Computed values

According to DFT (r2SCAN), a neutral Sc-on-Fe antisite defect in Al₈Fe₄Sc (I4/mmm) (26-atom cell) has an average outward movement of the atoms coordinating the defect site of 0.110 Å and a maximum host-atom displacement Δr_max of 0.140 Å.
According to DFT (r2SCAN), a neutral Ca vacancy in Ca2TiVO6 (C2/m) (40-atom cell) has an average outward movement of the atoms coordinating the defect site of 0.073 Å and a maximum host-atom displacement Δr_max of 0.217 Å.